FeMoO₄F (#129) by r²SCAN+U → Fe-site V$_{zz}$ 5.07 ×10²¹ V/m², iron electric field gradient (EFG) asymmetry parameter 0.00, Mo-site V$_{zz}$ 6.85 ×10²¹ V/m², molybdenum electric field gradient (EFG) asymmetry parameter 0.01, absolute value of the nuclear quadrupole coupling constant of molybdenum 3.65 MHz, highest pure quadrupole resonance frequency of molybdenum 1.09 MHz
rhombohedral intermetallic Li$_2$BaIn$_2$Sn$_2$ (R$\bar{3}$m) by r²SCAN → Li-site V$_{zz}$ -0.03 ×10²¹ V/m², Ba-site V$_{zz}$ 2.63 ×10²¹ V/m², barium electric field gradient (EFG) asymmetry parameter 0.00, absolute value of the nuclear quadrupole coupling constant of barium 15.0 MHz, highest pure quadrupole resonance frequency of barium 7.51 MHz, In-site V$_{zz}$ -0.55 ×10²¹ V/m²
orthorhombic NiFeO(PO$_4$) (Pnma) by r²SCAN+U → Ni-site V$_{zz}$ 4.62 ×10²¹ V/m², nickel electric field gradient (EFG) asymmetry parameter 0.49, absolute value of the nuclear quadrupole coupling constant of nickel 18.1 MHz, highest pure quadrupole resonance frequency of nickel 9.40 MHz, Fe-site V$_{zz}$ -7.77 ×10²¹ V/m², iron electric field gradient (EFG) asymmetry parameter 0.42
rhombohedral NaSr$_3$SbO$_6$ (R$\bar{3}$c) by r²SCAN → Na-site V$_{zz}$ -1.26 ×10²¹ V/m², sodium electric field gradient (EFG) asymmetry parameter 0.00, absolute value of the nuclear quadrupole coupling constant of sodium 3.17 MHz, highest pure quadrupole resonance frequency of sodium 1.59 MHz, Sr-site V$_{zz}$ -5.88 ×10²¹ V/m², strontium electric field gradient (EFG) asymmetry parameter 0.08
monoclinic C$_{24}$H$_{22}$Cl$_6$N$_6$O$_4$Zn (C2) by r²SCAN+rVV10 → Zn-site V$_{zz}$ -3.26 ×10²¹ V/m², zinc electric field gradient (EFG) asymmetry parameter 0.33, absolute value of the nuclear quadrupole coupling constant of zinc 9.62 MHz, highest pure quadrupole resonance frequency of zinc 2.83 MHz
rhombohedral TlSrSeCl (R3m) by r²SCAN+rVV10 → Tl-site V$_{zz}$ -6.33 ×10²¹ V/m², thallium electric field gradient (EFG) asymmetry parameter 0.00, Sr-site V$_{zz}$ 1.84 ×10²¹ V/m², strontium electric field gradient (EFG) asymmetry parameter 0.00, absolute value of the nuclear quadrupole coupling constant of strontium 13.6 MHz, highest pure quadrupole resonance frequency of strontium 2.27 MHz
tetragonal intermetallic Sr$_2$LaRh$_4$Sn$_3$ (P$\bar{4}$m2) by r²SCAN → Sr-site V$_{zz}$ -1.99 ×10²¹ V/m², strontium electric field gradient (EFG) asymmetry parameter 0.69, absolute value of the nuclear quadrupole coupling constant of strontium 14.7 MHz, highest pure quadrupole resonance frequency of strontium 2.35 MHz, La-site V$_{zz}$ 24.4 ×10²¹ V/m², lanthanum electric field gradient (EFG) asymmetry parameter 0.00
monoclinic NaInGe$_2$O$_6$ (C2/c) by r²SCAN → Na-site V$_{zz}$ 1.09 ×10²¹ V/m², sodium electric field gradient (EFG) asymmetry parameter 0.02, absolute value of the nuclear quadrupole coupling constant of sodium 2.75 MHz, highest pure quadrupole resonance frequency of sodium 1.37 MHz, In-site V$_{zz}$ -16.1 ×10²¹ V/m², indium electric field gradient (EFG) asymmetry parameter 0.13